{"formula": "iridium germanide (IrGe₄)", "sg": "P3₁21, No. 152", "xc": "r2SCAN+rVV10", "unit cell volume (Z = 3) [Å³]": 259.9}